formula, space group, functional, states at the Fermi level [per eV per atom]
La2Ni2Si, Immm, r²SCAN, 0.61